Computed values

Mg-Ni-Zn compound Mg2NiZn (Imm2) / DFT (r2SCAN) / energy above hull 76 meV/atom / cohesive energy 2.50 eV/atom / states at Fermi level 0.37 per eV per atom / unenhanced Sommerfeld coefficient 3.48 mJ/(mol K²) / density 4.61 g/cm³
BiScO4 (bismuth scandium oxide) (P2/c) / DFT (r2SCAN) / isochoric heat capacity (50 K) 15.6 J/(mol K) / isochoric heat capacity (100 K) 45.0 J/(mol K) / isochoric heat capacity (200 K) 91.8 J/(mol K) / isochoric heat capacity (298 K) 115.8 J/(mol K) / isochoric heat capacity (600 K) 139.8 J/(mol K) / isochoric heat capacity (1000 K) 145.8 J/(mol K)
half-Heusler MgCuSb (F-43m) / DFT (PBEsol) / mean linear thermal expansion coefficient at 300 K 15.80 10⁻⁶/K / mean Grüneisen parameter at 300 K 1.756 / heat capacity at constant pressure at 300 K 73.02 J/(mol K) / entropy at 298.15 K 102.63 J/(mol K)
CuIn2PSe2 (I-4m2) / r2SCAN+rVV10 / isochoric heat capacity (50 K) 54.0 J/(mol K) / isochoric heat capacity (100 K) 97.8 J/(mol K) / isochoric heat capacity (200 K) 130.8 J/(mol K) / isochoric heat capacity (298 K) 140.4 J/(mol K) / isochoric heat capacity (600 K) 147.0 J/(mol K) / isochoric heat capacity (1000 K) 148.8 J/(mol K)
Ba2GaSe3 (barium gallium selenide) (P21/m) / PET-MAD, harmonic, on a structure that the potential relaxed and DFT didn't / ratio of the lowest phonon gap's upper edge to its lower (1 if there is no gap) by a learned potential 1.03 / zero-point energy by a learned potential 21.1 meV per atom / vibrational entropy at 298 K by a learned potential 263.4 J/(mol K)
V-Cr-Fe compound V2CrFe (P4/mmm) / DFT (r2SCAN) / energy above hull 0.0 meV/atom / cohesive energy 4.46 eV/atom / states at Fermi level 0.46 per eV per atom / unenhanced Sommerfeld coefficient 4.32 mJ/(mol K²) / density 6.86 g/cm³
La2NiIr3Si4 (lanthanum nickel iridium silicide) (P-4m2) / DFT (r2SCAN) / energy above hull 53 meV/atom / cohesive energy 6.24 eV/atom / states at Fermi level 0.59 per eV per atom / unenhanced Sommerfeld coefficient 13.9 mJ/(mol K²) / density 9.78 g/cm³ / formation energy with spin-orbit coupling -0.984 eV/atom
Y2Ni4AlGe3 (P-4m2) / DFT (r2SCAN) / energy above hull 13 meV/atom / cohesive energy 4.94 eV/atom / states at Fermi level 0.55 per eV per atom / unenhanced Sommerfeld coefficient 12.9 mJ/(mol K²) / density 6.93 g/cm³
crystalline Ni2Zn11 / DFT (r2SCAN) / volume change on forming from the elements -4.71 % / heat of formation -209 kJ/mol / energy above competing phases -112 kJ/mol
Sc-Ag-Sn compound Sc8Ag2Sn (C2/m) / DFT (r2SCAN) / energy above hull 53 meV/atom / cohesive energy 3.99 eV/atom / states at Fermi level 0.62 per eV per atom / unenhanced Sommerfeld coefficient 16.1 mJ/(mol K²) / density 4.64 g/cm³ / formation energy with spin-orbit coupling -0.240 eV/atom
WNi2Ir2 (C2/m) / DFT (r2SCAN) / energy above hull 105 meV/atom / cohesive energy 6.44 eV/atom / states at Fermi level 1.10 per eV per atom / unenhanced Sommerfeld coefficient 12.90 mJ/(mol K²) / density 17.4 g/cm³ / formation energy with spin-orbit coupling -0.138 eV/atom
Nb-Mo-Ir compound Nb14MoIr (P4/mmm) / DFT (r2SCAN) / energy above hull 3 meV/atom / cohesive energy 6.57 eV/atom / states at Fermi level 0.95 per eV per atom / unenhanced Sommerfeld coefficient 35.8 mJ/(mol K²) / density 9.43 g/cm³ / formation energy with spin-orbit coupling -0.143 eV/atom
Sc-Mg-Pd compound ScMg2Pd (F-43m) / DFT (r2SCAN) / energy above hull 76 meV/atom / cohesive energy 3.28 eV/atom / states at Fermi level 0.74 per eV per atom / unenhanced Sommerfeld coefficient 7.00 mJ/(mol K²) / density 4.42 g/cm³
Pd2SrGeSi (I4mm) / DFT (r2SCAN) / energy above hull 4 meV/atom / cohesive energy 4.46 eV/atom / states at Fermi level 0.54 per eV per atom / unenhanced Sommerfeld coefficient 6.35 mJ/(mol K²) / density 6.95 g/cm³
Cd4BeO5 (cadmium beryllium oxide) (Pca21) / PET-MAD, harmonic, at constant volume, on a structure that the potential relaxed and DFT didn't / harmonic heat capacity at 298 K by a learned potential 203 J/(mol K)
La2Ni3CuSb4 (lanthanum nickel copper antimonide) (P-4m2) / DFT (r2SCAN) / energy above hull 8 meV/atom / cohesive energy 4.31 eV/atom / states at Fermi level 0.31 per eV per atom / unenhanced Sommerfeld coefficient 7.4 mJ/(mol K²) / density 8.12 g/cm³ / formation energy with spin-orbit coupling -0.718 eV/atom
NbMoB3 (niobium molybdenum boride) (Cmcm) / DFT (r2SCAN) / energy above hull 0.0 meV/atom / cohesive energy 6.80 eV/atom / states at Fermi level 0.33 per eV per atom / unenhanced Sommerfeld coefficient 3.85 mJ/(mol K²) / density 7.61 g/cm³
Nb-Ir-Al compound NbIrAl2 (P4/mmm) / DFT (r2SCAN) / energy above hull 70 meV/atom / cohesive energy 5.90 eV/atom / states at Fermi level 0.26 per eV per atom / unenhanced Sommerfeld coefficient 2.44 mJ/(mol K²) / density 9.37 g/cm³ / formation energy with spin-orbit coupling -0.701 eV/atom
Pd8Ge2Sb (C2/m) / DFT (r2SCAN) / energy above hull 13 meV/atom / cohesive energy 4.37 eV/atom / states at Fermi level 0.40 per eV per atom / unenhanced Sommerfeld coefficient 10.3 mJ/(mol K²) / density 10.73 g/cm³ / formation energy with spin-orbit coupling -0.442 eV/atom
MgAl(HPO4)(PO4)·2H2O (P21) / DFT (r2SCAN) / vibrational entropy (50 K) 13 J/(mol K) / vibrational entropy (100 K) 59 J/(mol K) / vibrational entropy (200 K) 160 J/(mol K) / vibrational entropy (298 K) 253 J/(mol K) / vibrational entropy (600 K) 473 J/(mol K) / vibrational entropy (1000 K) 671 J/(mol K)
4H-Ag (P63/mmc) / DFT (r2SCAN) / density at 300 K 10.15 g/cm³ / static bulk modulus 103 GPa / bulk modulus at 0 K 100 GPa / bulk modulus at 300 K 93 GPa / heat capacity at constant pressure at 300 K 25.7 J/(mol K) / specific heat at 300 K 0.239 J/(g K) [experiment: Ag (Fm-3m): density = 10.49 g/cm³ (at STP), heat capacity = 25.3 J/(mol K) (bulk); Ag (fcc, Fm-3m): bulk modulus = 100 GPa]
Cu2Li2TeO6 (C2/m) / DFT (r2SCAN) / isochoric heat capacity (50 K) 28 J/(mol K) / isochoric heat capacity (100 K) 78 J/(mol K) / isochoric heat capacity (200 K) 163 J/(mol K) / isochoric heat capacity (298 K) 209 J/(mol K) / isochoric heat capacity (600 K) 254 J/(mol K) / isochoric heat capacity (1000 K) 267 J/(mol K)
BiNiIn2AgSb (C2), at 2 GPa / PBEsol+DMFT / electronic heat capacity coefficient γ 7.098 mJ/(mol K²)
Mn2FeGe5 (P-4n2) / DFT (r2SCAN) / energy above hull 165 meV/atom / cohesive energy 3.75 eV/atom / states at Fermi level 0.03 per eV per atom / unenhanced Sommerfeld coefficient 0.56 mJ/(mol K²) / density 7.59 g/cm³
Al2InSbAs2 (P3m1) / DFT (PBEsol) / entropy at 298.15 K 201.90 J/(mol K)
Y3CrPd12 (P4/mmm) / DFT (r2SCAN) / energy above hull 17 meV/atom / cohesive energy 4.75 eV/atom / states at Fermi level 0.58 per eV per atom / unenhanced Sommerfeld coefficient 21.9 mJ/(mol K²) / density 9.98 g/cm³
Ir-Pd-Pt compound IrPd2Pt (P4mm) / DFT (r2SCAN) / energy above hull 88 meV/atom / cohesive energy 5.19 eV/atom / states at Fermi level 1.43 per eV per atom / unenhanced Sommerfeld coefficient 13.48 mJ/(mol K²) / density 16.81 g/cm³ / formation energy with spin-orbit coupling 0.054 eV/atom
MgPtZn3 (P21/m) / DFT (r2SCAN) / energy above hull 79 meV/atom / cohesive energy 2.75 eV/atom / states at Fermi level 0.22 per eV per atom / unenhanced Sommerfeld coefficient 2.60 mJ/(mol K²) / density 8.75 g/cm³ / formation energy with spin-orbit coupling -0.376 eV/atom
Fe-Co-Pt compound Fe2Co3Pt4 (C2/m) / DFT (r2SCAN) / energy above hull 48 meV/atom / cohesive energy 5.35 eV/atom / states at Fermi level 0.56 per eV per atom / unenhanced Sommerfeld coefficient 11.79 mJ/(mol K²) / density 14.7 g/cm³ / formation energy with spin-orbit coupling -0.205 eV/atom
La-Ru-Pt-Ga compound La2RuPt3Ga4 (P-4m2) / DFT (r2SCAN) / energy above hull 0.0 meV/atom / cohesive energy 5.23 eV/atom / states at Fermi level 0.48 per eV per atom / unenhanced Sommerfeld coefficient 11.2 mJ/(mol K²) / density 10.7 g/cm³ / formation energy with spin-orbit coupling -0.964 eV/atom
W-Co-Al compound WCo2Al (Fm-3m), in the unit cell of TaCo2Al / PBEsol+DMFT / electronic heat capacity coefficient γ 33.260 mJ/(mol K²)
AgZn2GaSe4 (silver zinc gallium selenide) (I-42m) / DFT (r2SCAN) / isochoric heat capacity (50 K) 73.6 J/(mol K) / isochoric heat capacity (100 K) 136.8 J/(mol K) / isochoric heat capacity (200 K) 179.2 J/(mol K) / isochoric heat capacity (298 K) 189.6 J/(mol K) / isochoric heat capacity (600 K) 196.8 J/(mol K) / isochoric heat capacity (1000 K) 198.4 J/(mol K)